Calculated properties

Crystal	Method	Remark	Result
Fe–Ni–Zr metallic glass (60 at.% Fe, 21 at.% Ni and 19 at.% Zr)	r²SCAN	a learned potential made the glass	vibrational contribution to the entropy at room temperature 3.85 k_B per atom; zero-point energy 33.3 meV per atom
L12 Fe3Ge	r²SCAN	-	phonon entropy at 50 K 5.6 J/(mol K); phonon entropy at 100 K 28.8 J/(mol K); phonon entropy at 200 K 77.2 J/(mol K); phonon entropy at 298 K 112.4 J/(mol K); phonon entropy at 600 K 179.2 J/(mol K); phonon entropy at 1000 K 229.6 J/(mol K)